Simulation summary

* SnNiCr [F-43m]: MS-PBEl (remark: not the ground state) total magnetic moment per formula unit 3.19 μB
* Be12Mn [I4/mmm]: r²SCAN net moment 2.04 μB per formula unit
* Ta2Hf3CP3 [P63/mcm]: r²SCAN magnetic moment 0.00 μB/formula unit
* thallium bismuth disulfide [P-6m2]: optB86b-vdW total spin moment per formula unit 0.00 μB
* Re2WN [P-6m2]: r²SCAN total spin moment 0.00 μB/formula unit
* BaAu2SnTe4 [P-421c]: r²SCAN net moment 0.00 μB per formula unit
* InMoF6 [Fm-3m]: TASK net moment 3.00 μB per formula unit
* Mg2CdZnSe4 [I-42m]: r2SCANh net moment per formula unit 0.00 μB
* AlIr2Ti3B4 [P63/mmc]: r²SCAN magnetic moment 0.00 μB/formula unit
* PdSr3Sb2 [Pnma]: r2SCANh total magnetic moment 0.00 μB per formula unit
* Fe7Ca3Si6O24 [P1]: r2SCAN+U net moment 5.00 μB/formula unit
* iron palladium [R-3m]: LDA total spin moment 3.23 μB/formula unit
* AgPtF6 [P-1]: r²SCAN net magnetic moment 1.00 μB per formula unit
* C15 Co2Nb [Fd-3m]: AM05 magnetic moment 0.00 μB/formula unit
* Ir8Sr3NaKSi8 [Cmmm]: r2SCAN+rVV10 total magnetic moment 0.00 μB per formula unit
* Pt10Mn2AsP [I4/mmm]: BEEF-vdW (remark: another spin order may be lower) net moment per formula unit 9.09 μB
* Ti8V15O56P [R3]: r²SCAN magnetic moment 0.00 μB per formula unit
* KTi2N3 [P-3m1]: GGA-PBEsol net moment 0.00 μB per formula unit
* Cu2MgLa2 [P4/mbm]: r2SCAN+rVV10 net moment 0.00 μB per formula unit
* iron(IV) fluoride [I-42m]: rVV10 (remark: another spin order may be lower) total magnetic moment per formula unit 4.0 μB
* Cu5O4F [P21/m]: r2SCAN+rVV10 net magnetic moment 0.00 μB/formula unit
* Al5Cu2Mn9 [P4mm]: r²SCAN net magnetic moment per formula unit 5.97 μB
* TiP2S6 [R3]: r2SCAN+rVV10 total spin moment per formula unit 0.00 μB
* UNCl [P4/nmm]: vdW-DF2 (remark: other calculations of this phase find no net moment) net magnetic moment per formula unit 2.00 μB
* dicopper sulfate [Fddd]: r²SCAN magnetic moment per formula unit 0.00 μB
* Ta3ZrN3 [P63mc]: r²SCAN net moment per formula unit 0.00 μB
* KB3H3 [Fm-3m]: r²SCAN total spin moment 0.00 μB per formula unit
* BiCa4SbTe [I212121]: optB86b-vdW net magnetic moment per formula unit 0.00 μB
* FeIrSr [Imma]: AM05 (remark: another spin order may be lower) net magnetic moment 2.69 μB/formula unit
* plutonium(III) hydride [P63/mmc]: PBEsol+SOC (remark: other calculations of this phase find no net moment) net magnetic moment 4.50 μB/formula unit
* WRh2O7 [Pc]: r2SCAN+rVV10 (remark: the magnetic order is undecided) total magnetic moment per formula unit 1.43 μB
* Ni6Co3Cu5 [Cm]: r²SCAN (remark: another spin order may be lower) total spin moment 9.25 μB per formula unit